Within r²SCAN+rVV10, In$_{2}$GeSe (I$\bar{4}$2d) is found to have an average self-force constant of In of 114 N/m, an average self-force constant of Ge of 159 N/m and an average self-force constant of Se of 93 N/m.
C$_{6}$H$_{4}$MoN$_{6}$O$_{8}$Zn$_{2}$ (I$\bar{4}$2m) was studied in r²SCAN and r²SCAN+rVV10, where its optical permittivity ε$_{opt}$ equals 2.41, its lattice contribution to the static dielectric constant equals 1.46, its RI equals 1.55, its birefringence δ equals 0.077, its R (below E$_{g}$) equals 0.047 and its α$_{e}$ equals 32.8 Å³ per formula unit.
Au$_{13}$Zn$_{3}$ (P4mm) was studied in r2SCAN meta-GGA, where its distance between the nearest gold and zinc atoms equals 2.81 Å and its minimum Au–Au interatomic distance equals 2.85 Å.
Within r2SCAN meta-GGA, Mg$_{2}$IrSi (P6$_{3}$/mmc) is found to have a distance between the nearest iridium and silicon atoms of 2.41 Å and a distance between the nearest magnesium and iridium atoms of 2.82 Å.
Within r2SCAN meta-GGA, SrLaGa3O7 (Cmm2) is found to have a NLO coefficient d$_{powder}$ of 0.12 pm/V, a maximum second-order NLO coefficient d for co-polarized fundamental and SH waves of 0.20 pm/V and a Miller's rule coefficient Δ of 0.008 pm/V.
CoIn (P6/mmm) was studied in revTPSS, where its maximum local magnetic moment equals 1.28 Bohr magnetons, its spontaneous magnetization equals 0.00 T, its absolute spin polarisation at the Fermi level equals 0.00 % and its energy advantage of parallel spin alignment over the best alternative arrangement equals -10 meV per magnetic atom.
C$_{13}$H$_{11}$CuN$_{3}$O$_{5}$S (P1) was studied in r²SCAN+rVV10, where its C$_{11}$ equals 15.2 GPa, its C$_{12}$ equals 10.8 GPa, its C$_{13}$ equals 6.2 GPa, its C$_{22}$ equals 20.7 GPa, its C$_{23}$ equals 10.8 GPa and its C$_{33}$ equals 29.8 GPa.
Within r2SCAN meta-GGA, La$_{2}$Ta$_{3}$O$_{8}$S$_{2}$ (Pnnm) is found to have a Pugh's ratio B/G of 2.13, a P-wave velocity V$_{P}$ of 5.69 km/s, a transverse wave speed c$_{T}$ of 3.06 km/s, an average sound speed v$_{avg}$ of 3.41 km/s, a Debye temperature of 413 K and a κ$_{L}$,min of 1.1 W m-1 K-1.
Within r²SCAN+rVV10, BaTcBr6 (C2/m) is found to have a theoretical energy band gap of 1.43 eV.
A phosphorus-on-sulfur antisite in CdGaPS (R3m) was studied in DD-RSH-CAM (remark: further charges may be stable), where its (0/+1) thermodynamic transition level above the valence band edge equals 0.23 eV, its (0/+1) thermodynamic transition level below the conduction band edge equals 2.14 eV, its (-1/0) thermodynamic transition level above the valence band edge equals 0.69 eV and its (-1/0) thermodynamic transition level below the conduction band edge equals 1.68 eV.
Zr$_{2}$Ni$_{2}$InSb (I$\bar{4}$2d) was studied in r2SCAN meta-GGA, where its ε$_{s}$ equals 26.6.
KNiPaS$_{3}$ (Cmcm) was studied in r2SCAN meta-GGA, where its distance between the nearest nickel and sulfur atoms equals 2.25 Å, its distance between the nearest protactinium and sulfur atoms equals 2.66 Å and its distance between the nearest potassium and sulfur atoms equals 3.19 Å.
YScSb2 (P4/mmm) was studied in r²SCAN+rVV10, where its principal EFG component V$_{zz}$ at the Y site equals 0.31 ×10²¹ V/m², its electric field gradient asymmetry η at the yttrium nucleus equals 0.00, its principal EFG component V$_{zz}$ at the Sc site equals -0.14 ×10²¹ V/m², its electric field gradient asymmetry η at the scandium nucleus equals 0.00, its Sc quadrupolar coupling magnitude equals 0.745 MHz and its highest pure quadrupole resonance frequency of scandium equals 0.160 MHz.
Within HSE06 hybrid DFT, C$_{22}$H$_{36}$CoN$_{6}$O$_{12}$ (P$\bar{1}$) is found to have a theoretical smallest direct band-gap energy E$_{g}$,dir of 4.07 eV.
Within WC, PdAgSn$_{4}$ (P4/mmm) is found to have a volume per atom of 23.6 Å³ per atom.
Within vdW-DF3-opt2, TaFe$_{2}$ (P6$_{3}$/mmc) is found to have a net magnetization of 0.14 Bohr magnetons per atom.
HfGeCl6 (P-31c) was studied in r²SCAN+rVV10 shifted to the HSE06 gap, where its ordinary refractive index at 589 nm equals 2.14 and its refractive index at 589 nm for light polarized along c equals 1.98.
Within HSE03, Mn$_{4}$BC (I422) is found to have a theoretical energy band gap of 0.00 eV.
CaZrPt$_{2}$As$_{2}$ (P6$_{3}$/mmc) was studied in r2SCAN meta-GGA, where its average Bader charge of Ca equals 1.45 e, its average Bader charge of Zr equals 1.91 e, its average Bader charge of Pt equals -1.12 e and its average Bader charge of As equals -0.55 e.
Within r²SCAN+U, La5Mo2O12 (P1) is found to have an RMS atomic displacement (O, a axis, 298 K) of 0.084 Å, an rms displacement of O along the b axis at 298 K of 0.085 Å and a u$_{rms}$ of O along c at 298 K of 0.086 Å.
The aluminum–boron complex (Al$_{Si}$–B$_{Si}$) in 3C-SiC was studied in r2SCAN meta-GGA, where its (-1/0) thermodynamic transition level above the valence band edge equals 0.27 eV and its (-2/-1) thermodynamic transition level above the valence band edge equals 0.75 eV.
Li$_{2}$PbVCl$_{6}$ (R3) was studied in r²SCAN+U, where its energy above hull (E$_{hull}$) equals 45 meV per atom, its theoretical density equals 3.55 g/cm3 and its energy of formation including the spin-orbit interaction equals -1.647 eV/atom.
Tl$_{2}$Cu$_{2}$ThSe$_{4}$ (C2/m) was studied in r²SCAN+rVV10, where its electron effective mass at 23° from c* equals 0.46 mₑ, its electron effective mass m$_{e}$* along the b direction equals 0.59 mₑ and its electron effective mass along [10$\bar{1}$] equals 0.98 mₑ.
Within r²SCAN+rVV10, a-(ZnO)$_{0.5}$(HfO$_{2}$)$_{0.25}$(MgO)$_{0.25}$ (remark: a learned potential made the glass) is found to have an amorphous limit of thermal conductivity (Cahill–Pohl) at room temperature of 0.94 W m-1 K-1, a Cahill–Pohl κ$_{min}$ in the high-temperature limit of 1.1 W m-1 K-1, a longitudinal sound speed c$_{L}$ of 4.99 km/s and a v$_{T}$ of 2.53 km/s.